With r²SCAN, we obtain for IrF4 in Fdd2 a Curie temperature of 24 K, a mean field temperature of 37 K, a Curie Weiss temperature of 37 K, a magnon bandwidth of 35 meV, a spin wave stiffness of 38 meV Å² and an exchange stiffness of 0.24 pJ/m.
Calculations on CuSe3O9 in Cc with r2SCAN+U yield a Curie temperature of 2.0 K, a mean field temperature of 3.5 K, a Curie Weiss temperature of 3.5 K, a magnon bandwidth of 3.6 meV, a spin wave stiffness of 6.7 meV Å² and an exchange stiffness of 0.01 pJ/m.
Calculations on MnWF6 in R-3 with r2SCAN+U yield a Curie temperature of 50 K, a mean field temperature of 69 K, a Curie Weiss temperature of -49 K, a magnon bandwidth of 18 meV, a spin wave stiffness of 58 meV Å² and an exchange stiffness of 0.61 pJ/m.
With r2SCAN+U, we obtain for MgV3O4F4 in Pm a Curie temperature of 114 K, a mean field temperature of 257 K, a Curie Weiss temperature of 166 K and a magnon bandwidth of 190 meV.
Calculations on YRh2Sn in Fm-3m with r²SCAN yield a Curie temperature of 189 K, a mean field temperature of 241 K, a Curie Weiss temperature of 241 K and a magnon bandwidth of 593 meV.
With r²SCAN, we obtain for ScMnFeC2 in I-4m2 a Curie temperature of 527 K, a mean field temperature of 802 K, a Curie Weiss temperature of 802 K and a magnon bandwidth of 444 meV.
With r2SCAN+U, we obtain for Sr2MnSbO6 in I4/m a Curie temperature of 53 K, a mean field temperature of 66 K, a Curie Weiss temperature of 66 K, a magnon bandwidth of 11 meV, a spin wave stiffness of 44 meV Å² and an exchange stiffness of 0.57 pJ/m.
With r²SCAN, we obtain for TlPbCo2Cl8 in R-3 a Curie temperature of 58 K, a mean field temperature of 73 K, a Curie Weiss temperature of 73 K and a magnon bandwidth of 15 meV.
Calculations on double perovskite La2CoIrO6 with r2SCAN+U yield a Curie temperature of 53 K, a mean field temperature of 74 K, a Curie Weiss temperature of 44 K, a magnon bandwidth of 55 meV, a spin wave stiffness of 53 meV Å² and an exchange stiffness of 0.68 pJ/m.
With r²SCAN, we obtain for La5Sn3 in I4/mcm a Curie temperature of 326 K, a mean field temperature of 770 K, a Curie Weiss temperature of 574 K and a magnon bandwidth of 1090 meV.
Calculations on MnInWO6 in P4_2nm with r2SCAN+U yield a Curie temperature of 28 K, a mean field temperature of 44 K, a Curie Weiss temperature of 44 K, a magnon bandwidth of 14 meV, a spin wave stiffness of 15 meV Å² and an exchange stiffness of 0.23 pJ/m.
With r²SCAN, we obtain for Sr2MgSbO6 in R-3 a Curie temperature of 125 K, a mean field temperature of 177 K, a Curie Weiss temperature of 177 K and a magnon bandwidth of 782 meV.